DFT results

Q: What does r2SCAN meta-GGA give for Sr2IrAuAl4 (space group Amm2, no. 38)?
A: The nearest neighbours (Ir–Al) is 2.52 Å, the nearest neighbours (Au–Al) is 2.62 Å, the nearest neighbours (Sr–Ir) is 3.08 Å and the nearest neighbours (Sr–Au) is 3.16 Å.

Q: What does r2SCAN meta-GGA give for MgNiRhIn (space group F-43m, no. 216)?
A: The density is 8.30 g/cm³.

Task: estimate the r2SCAN+rVV10 result for the (011) surface of TiSb2 (space group Pnnm).
Answer: work function 4.45 eV

Task: estimate the HSE06 + SOC result for the junction between Ge and InxGa1−xP (x = 0.4375) on a (110) Ge substrate.
Answer: hole barrier from the first layer into the second 1.002 eV, calculated first layer's gap 0.716 eV and calculated second layer's gap 1.942 eV

Task: estimate the r2SCAN meta-GGA result for Ti4CrAu3 (space group P4/mmm, no. 123).
Answer: resistivity times mean free path along worst axis 74.4 ×10⁻¹⁶ Ω m²

Task: estimate the r2SCAN meta-GGA result for ZrNi6Ga (space group P4/mmm, no. 123) (remark: metallic, and in good metals electrons carry most of the heat).
Answer: bulk over shear modulus 2.33, longitudinal sound speed 5.87 km/s, transverse sound speed 3.07 km/s, mean sound speed 3.43 km/s, Debye temperature 447 K and minimum lattice thermal conductivity 1.3 W/(m K)

Task: estimate the r2SCAN meta-GGA result for PdSbO4 (space group I41md).
Answer: field gradient Vzz (Sb) 6.70 ×10²¹ V/m², field gradient's asymmetry (Sb) 0.83, quadrupole coupling size (Sb) 88.0 MHz and highest NQR line (Sb) 23.9 MHz

Q: What does r2SCAN meta-GGA give for Ba3Pt4As4 (space group Immm)?
A: The bulk modulus is 82 GPa.

Task: estimate the r2SCAN with HSE06 band edges result for aluminum replacing zinc in cation-ordered wurtzite Zn3WN4 (site 4b at 0.25 0.33 0.5) (remark: further charges may be stable).
Answer: emission width at 300 K (hole capture at charge 0) 0.47 eV

Q: What does r2SCAN meta-GGA give for Sr2Pd4GaGe3 (space group P-4m2, no. 115)?
A: The field gradient Vzz (Sr) is 1.13 ×10²¹ V/m², the field gradient's asymmetry (Sr) is 0.33, the quadrupole coupling size (Sr) is 8.30 MHz, the highest NQR line (Sr) is 1.37 MHz, the field gradient Vzz (Ga) is -3.50 ×10²¹ V/m² and the field gradient's asymmetry (Ga) is 0.00.

Q: What does r2SCAN meta-GGA give for cadmium oxalate (CdC2O4) (space group P21/c, no. 14) (at 300 K)?
A: The median speed (heat carriers) is 2.8 km/s and the median lifetime (heat carriers) is 6.5 ps.

Q: What does r2SCAN meta-GGA give for yttrium fluoride (YF3) (space group Cmcm, no. 63)?
A: The strongest infrared line is 246 cm-1, the strongest infrared line's intensity is 409 km/mol, the total infrared intensity is 1241 km/mol and the highest polar longitudinal frequency is 506 cm-1.

Q: What does r2SCAN meta-GGA give for Mg4P6ON12 (space group I-43m, no. 217)?
A: The powder d is 2.22 pm/V, the largest d with pump and harmonic polarised alike is 3.04 pm/V, the refractive index is 1.907 and the Miller ratio is 0.121 pm/V.

Q: What does vdW-DF2 give for MnPtCuAl (space group F-43m, no. 216) (spins up-up-down-down)?
A: The net moment is 0.00 μB per atom.

Task: estimate the HSE06 hybrid DFT result for zinc sulphide (ZnS) (space group P63mc, no. 186) (+1% biaxial strain in the (0001) plane).
Answer: calculated smallest direct gap 3.267 eV
When unstrained ZnS (β, F-43m) is measured, the band gap is 3.6 eV (0 K).

Task: estimate the r2SCAN with HSE06 band edges result for an oxygen interstitial in strontium zinc oxide (SrZnO2) (space group Pnma, no. 62).
Answer: emission width at 300 K (hole capture at charge -2) 0.57 eV